According to HSEsol, NaGaSiS4 (space group I-4, No. 82) has a volume of the unit cell (14 atoms) of 331.4 Å³. According to SevenNet-l3i5 (machine-learned potential), ScInSiGeO7 (space group P1, No. 1) has a unit cell volume (Z = 1) of 139.0 Å³. At the PBE level, Ga3BIn (space group Pm-3m) shows a cell volume (5 atoms) of 92.08 Å³. At the r2SCAN level, PbZr2GeO8 (space group I-42m, No. 121) shows a unit cell volume of 273.8 Å³, a number of formula units Z of 2 and a volume per atom of 11.41 Å³.